Simulation summary

compound	space group	method	remark	result
TiWNbC3	P3m1	N12	-	unit cell volume (6 atoms) 60.97 Å³
KPdVO4	P4/n	r2SCAN+rVV10	-	unit cell volume (Z = 2) 233.5 Å³
Pb4ZnSe2Te3	R3m	HSE06	-	unit-cell volume (hexagonal axes) 935.2 Å³; number of atoms in the cell 30; volume per atom 31.17 Å³
CaNiCuSi2	I-4m2	SOGGA11	-	volume of the unit cell 170.5 Å³; number of atoms in the cell 10
Ge2Sc6SnZn6	C2/m	r²SCAN	-	volume of the unit cell 543.8 Å³; number of atoms in the cell 30
FeHfSb	Pmc2_1	PBE	-	volume of the conventional unit cell (Z = 4) 214.8 Å³; volume per atom 17.90 Å³
Ge2HfO8Zr	I-4m2	SevenNet-l3i5 (machine-learned potential)	-	unit cell volume (24 atoms) 288.1 Å³
AlAs2B	P-6m2	PBE+D3(BJ)	-	unit cell volume 85.12 Å³; number of atoms in the cell 4; volume per atom 21.28 Å³
CoCrPPt4	P4/mmm	r²SCAN	doubtful	volume of the unit cell 102.3 Å³; number of formula units Z 1; volume per atom 14.61 Å³
Ca3CdO12Ti3Zr	P2	HSEsol	-	unit cell volume (40 atoms) 452.4 Å³
Ru3V	Pm-3m	PBEsol	-	cell volume V 53.06 Å³; number of atoms in the cell 4; volume per atom 13.27 Å³
Li2Th3Sb2O4	R-3m	r²SCAN	-	unit cell volume (hexagonal axes) 640.2 Å³; number of atoms in the cell 33
Ca3Cu4Ga4	I-43m	r2SCAN+D4	-	unit cell volume (Z = 2) 412.1 Å³
Nb12Pt3Rh	Pmmm	r²SCAN	-	unit cell volume (Z = 1) 275.7 Å³
MnO5Sb2	Cmc2_1	PBE+U	-	unit-cell volume (32 atoms) 438.7 Å³
AlVO3	R3c	PBE	-	cell volume (hexagonal axes, 30 atoms) 285.3 Å³
Cu4GaY	Cmmm	r²SCAN	-	unit cell volume (Z = 2) 179.8 Å³
MgO4Zn3	Cm	SevenNet-l3i5 (machine-learned potential)	-	conventional cell volume (16 atoms) 197.9 Å³
RhRu	P4/mmm	PBEsol	-	volume of the conventional unit cell 26.83 Å³; number of formula units Z 1; volume per atom 13.42 Å³
LuNbO4	Cmcm	PBEsol	-	conventional cell volume (24 atoms) 370.5 Å³; volume per atom 15.44 Å³
AlAs3Ga2	P6_3mc	optB88-vdW	-	unit-cell volume (Z = 2) 289.2 Å³
Au6In5	C2/m	TM	doubtful: it relaxed to a cell whose proportions differ from the given one's by over 8%	unit-cell volume 442.6 Å³; number of atoms in the cell 22; volume per atom 20.12 Å³
Y2Pt2In	P4/mbm	r²SCAN	-	conventional cell volume 219.9 Å³; number of formula units Z 2
IrRu2	C2/c	LDA	-	cell volume V (12 atoms) 159.9 Å³